Compound  Space group  Case  Functional  Result
Zn₇Sb₂O₁₂  C2/c  -  r²SCAN  mean electron effective mass 0.27 electron masses
BaCu₂As₂  P4/mmm  -  PBEsol  lowest optical phonon at the zone centre (negative if imaginary) 84.64 cm⁻¹; resistivity from phonons at 300 K (in the basal plane) 26.85 μΩ cm; resistivity from phonons at 300 K (along c) 30.31 μΩ cm; electron-phonon coupling constant λ 0.535; electrons' mean free path at 300 K 6.210 nm
Sr₂PdGe₃  Fmmm  -  r²SCAN  absorption of a small sphere in water (400 to 700 nm) 14 μm²/μm³; absorption of a small sphere in water (700 to 1350 nm) 7.6 μm²/μm³
SnV₄O₁₂  C2  at 300 kelvin  r²SCAN  isochoric heat capacity 2.01 MJ/(m³ K)